Computed values

- In$_2$MnNi$_4$Sc (space group R$\bar{3}$m): GGA-PBE unit-cell volume (hexagonal axes) 353.3 Å³, number of atoms in the cell 24, volume per atom 14.72 Å³
- LuCoSi (space group P63mc): r²SCAN unit-cell volume (6 atoms) 97.74 Å³, volume per atom 16.29 Å³
- LiNbO$_6$Sc$_2$ (space group R3): PBEsol0+SOC unit-cell volume (hexagonal axes) 337.4 Å³, number of formula units Z 3
- CCuNSe (space group R3m): PET-OMat-S+D3(BJ) (machine-learned potential) unit-cell volume (hexagonal axes) 231.2 Å³, number of atoms in the cell 12
- GaLi$_2$Mg$_2$O$_6$Tl (space group C2): r²SCAN unit-cell volume (Z = 2) 237.4 Å³
- ordered VSe$_{0.25}$S$_{1.75}$ (space group P3m1): rVV10 unit-cell volume (12 atoms) 216.9 Å³
- Cd$_3$SeTe$_2$ (space group Imm2): r²SCAN unit-cell volume (12 atoms) 396.3 Å³, volume per atom 33.02 Å³
- Ga4Se3S (space group P3m1): PBE+D3(BJ) unit-cell volume 190.0 Å³, number of formula units Z 1
- AgCrWS4 (space group P2/m): MACE-MPA-0 (machine-learned potential) unit-cell volume 150.5 Å³, number of atoms in the cell 7
- ordered Sn$_{0.5}$Ge$_{0.5}$O$_2$ (space group P2$_1$/c): LDA unit-cell volume (12 atoms) 124.0 Å³
- FeGaS$_3$ (space group Cmc2$_1$): r2SCAN+rVV10 unit-cell volume 417.6 Å³, number of atoms in the cell 20, volume per atom 20.88 Å³
- CCaPRu$_2$ (space group Cmcm): r²SCAN unit-cell volume (Z = 4) 294.0 Å³
- Ti3MoWAl (space group I4/mmm): HISS unit-cell volume (Z = 4) 382.7 Å³
- HNNb$_2$ (space group P3m1): r²SCAN unit-cell volume (4 atoms) 43.28 Å³
- AsEuSi (space group Pnma): PBE+U unit-cell volume (24 atoms) 636.5 Å³, volume per atom 26.52 Å³
- RbSnBr3 (space group Cmcm): r2SCAN+rVV10 unit-cell volume (20 atoms) 687.6 Å³
- rhombohedral In$_2$S$_4$Zn: MACE-MPA-0+D3(BJ) (machine-learned potential) unit-cell volume (hexagonal axes, Z = 3) 476.3 Å³
- AgF$_4$H$_2$Li (space group P2/m): SevenNet-l3i5 (machine-learned potential) unit-cell volume (Z = 1) 91.89 Å³, volume per atom 11.49 Å³
- CuNiPtRu (space group Pmmm): HSE unit-cell volume 50.97 Å³, number of formula units Z 1, volume per atom 12.74 Å³
- AlN (space group P4$_2$/mnm): LDA unit-cell volume (8 atoms) 85.04 Å³
- H$_2$ILi$_3$O$_2$ (space group Pmmn): r2SCAN+D4 unit-cell volume (16 atoms) 231.5 Å³
- AuRhZn$_2$ (space group Fm$\bar{3}$m): r²SCAN unit-cell volume 228.2 Å³, number of atoms in the cell 16
- CaSb$_2$Sn$_2$ (space group P$\bar{3}$m1): GGA-PBEsol unit-cell volume 154.5 Å³, number of atoms in the cell 5
- CaCd$_2$Sb$_2$ (space group P$\bar{3}$m1): GGA-PBEsol unit-cell volume 139.6 Å³, number of atoms in the cell 5, volume per atom 27.93 Å³
- TiWZn$_4$ (space group F$\bar{4}$3m): GGA-PBEsol unit-cell volume (24 atoms) 330.2 Å³, volume per atom 13.76 Å³
- TeZn (space group F$\bar{4}$3m): AM05 unit-cell volume 226.3 Å³, number of formula units Z 4, volume per atom 28.29 Å³
- Ag$_2$Ba$_2$Na (space group P4/mbm): r²SCAN unit-cell volume (10 atoms) 363.5 Å³
- CuGeMgO$_6$V (space group P$\bar{1}$): r2SCAN+U unit-cell volume (Z = 2) 219.0 Å³
- O$_3$SrZr (space group Imma): MACE-MPA-0 (machine-learned potential) unit-cell volume (Z = 4) 288.4 Å³
- AsPdRh (space group P4/nmm): LDA unit-cell volume 89.55 Å³, number of formula units Z 2
- AlAs$_2$Ti$_5$Zr (space group Amm2): r²SCAN unit-cell volume 308.7 Å³, number of formula units Z 2
- PbPt$_7$ (space group Fm$\bar{3}$m): GFN1-xTB (tight binding) unit-cell volume (Z = 4) 566.8 Å³